First-principles data

Crystal & Symmetry & Method & Theoretical absorption onset relative to the band gap [eV] & Absorption threshold for vertical transitions at α = 10 μm⁻¹ [eV] & α at 589 nm (direct transitions only) [per μm] & Theoretical maximum power conversion efficiency of a 0.5 μm thick solar cell from direct absorption [%] \\
\hline
AgCs$_{2}$F$_{6}$ & I4/mmm, #139 & r2SCAN shifted to the HSE06 gap & 0.02 & 4.08 & 3.0 & 8.6 \\